| Compound | Space group | System | Theory | Result |
|---|---|---|---|---|
| Fe2Pd3CuAl6 | #123 | - | r²SCAN | shear modulus 83 GPa; Young's modulus 209 GPa |
| Ti2SbTe2 | R-3m | - | HSE06 | calculated band gap 0.00 eV |
| Nb3WIr4 | #47 | - | r²SCAN | energy of formation -0.52 eV/atom |
| LaMgGa | #189 | - | r²SCAN | field gradient Vzz (La) 11.4 ×10²¹ V/m²; field gradient's asymmetry (La) 0.53; quadrupole coupling size (La) 56.7 MHz; highest NQR line (La) 11.8 MHz; field gradient Vzz (Mg) -0.46 ×10²¹ V/m²; field gradient's asymmetry (Mg) 0.31 |
| ScZrP | #62 | - | r²SCAN | elastic constant (C11) 190 GPa; elastic constant (C12) 91.5 GPa; elastic constant (C13) 59.3 GPa; elastic constant (C22) 187 GPa; elastic constant (C23) 106 GPa; elastic constant (C33) 211 GPa |
| Y4AgTe3 | Cmmm | - | r2SCAN+rVV10 | mean interband ε2 from 800 to 2500 nm 21 |
| Am(SO4)(OH) | #14 | - | r²SCAN | energy above hull 0.0 meV/atom; cohesive energy 4.80 eV/atom; density 6.43 g/cm³; formation energy with spin-orbit coupling -2.091 eV/atom |
| ZnB2S4 | #82 | - | G0W0 with spin-orbit coupling | calculated band gap 4.12 eV |
| CsBaSbSe4 | #11 | - | r2SCAN+rVV10 | energy above hull 5 meV/atom; cohesive energy 3.57 eV/atom; density 4.65 g/cm³; formation energy with spin-orbit coupling -1.200 eV/atom |
| AlPSeS3 | #1 | 300 K | r²SCAN | median free path (heat carriers) 47 nm; median speed (heat carriers) 2.4 km/s; median lifetime (heat carriers) 18 ps |
| BaMg5Si3 | #63 | - | HSE06 with spin–orbit coupling | undoped conductivity over relaxation time (a, 300 K) 0.49 ×10¹⁸ per Ω m s; undoped conductivity over relaxation time (a, 600 K) 3.3 ×10¹⁸ per Ω m s; undoped conductivity over relaxation time (a, 900 K) 9.0 ×10¹⁸ per Ω m s; undoped conductivity over relaxation time (b, 300 K) 1.1 ×10¹⁸ per Ω m s; undoped conductivity over relaxation time (b, 600 K) 5.4 ×10¹⁸ per Ω m s; undoped conductivity over relaxation time (b, 900 K) 11 ×10¹⁸ per Ω m s |
| K4Pt2Te3Se | #8 | biaxially strained by +0.8% in the (100) plane | HSE06 | calculated smallest direct gap 1.997 eV |
| CrNb4S8 | #194 | - | r²SCAN | nearest neighbours (Cr–S) 2.42 Å; nearest neighbours (Nb–S) 2.45 Å |
| In2GaSe2S | #156 | +1.2% [1-100]/[0001] shear strain | HSE06+D3(BJ) | calculated smallest direct gap 1.370 eV |
| Na2SiO2(OH)2·4H2O | #2 | - | r2SCAN+rVV10 | hole mass (at 7° from [1−1−1]) 17 m_e; hole mass (at 16° from [111]) 27 m_e |
| Ti4CoNi3 | #2 | ordered P-1 structure with 38% unlike-atom pairs | r2SCAN+rVV10 | energy of formation -0.37 eV/atom |